ReAlSi (P4/nmm) / DFT-HSE06 / theoretical electronic band gap: 1.0 eV
NbIr3(100) on a ZrSe2(0001) substrate / r2SCAN+rVV10 with HSE06 band edges (remark: this method failed a lab check: a barrier's change between two metals on one substrate) / Schottky barrier Φn: 0.149 eV / Schottky barrier Φp: 0.696 eV
tetragonal TaMn3Rh4 (P4/mmm) / DFT-r2SCAN / theoretical electronic band gap: 0.0 eV
tetragonal CrMn2Co (P4/mmm) / DFT-r2SCAN / principal EFG component Vzz at the Cr site: -0.85 ×10²¹ V/m² / ηQ(Cr): 0.00 / Cr quadrupolar coupling constant CQ (absolute value): 3.08 MHz / highest Cr NQR frequency: 1.54 MHz / principal EFG component Vzz at the Mn site: -0.61 ×10²¹ V/m² / ηQ(Mn): 0.00
SrTiO3(100) on top of CaZn2P2(10-11) / r2SCAN+rVV10 with HSE06 band edges / valence band offset of SrTiO3 with respect to CaZn2P2: -3.13 eV / conduction band offset of SrTiO3 with respect to CaZn2P2: -1.29 eV
tetragonal LaRhPtGe2 (P4/nmm) / DFT-r2SCAN / formation energy: -1.0 eV per atom
beta-Ag3VO4 / r2SCAN + SOC (remark: The undoped crystal's own electrons and holes change the coefficient by 10 μV/K or more up to 10¹⁸ per cm³ at 600 K and up to 10¹⁹ at 900 K, and the second set's often at heavier doping and lower temperature too. Those values, of which some even have their sign reversed, hang on the gap, and on giving electrons and holes the same relaxation time. r2SCAN usually makes a gap too narrow. HSE06 gives these bands a gap of 1.98 eV) / intrinsic conductivity normalised by the relaxation time τ at 600 K: 0.0028 ×10¹⁸ per Ω m s / intrinsic conductivity normalised by the relaxation time τ at 900 K: 0.077 ×10¹⁸ per Ω m s
rhombohedral ScHf2Zr4 (R-3m) / DFT-r2SCAN / real part ε1 of the complex permittivity for 633 nm light: -1.5 / ε″(633 nm): 27